Computed values

CaHfCu2 (P4/mmm) by r2SCAN -> energy above hull 82 meV/atom, cohesive energy 4.13 eV/atom, states at Fermi level 0.63 per eV per atom, unenhanced Sommerfeld coefficient 5.92 mJ/(mol K²), density 7.48 g/cm³, formation energy with spin-orbit coupling -0.071 eV/atom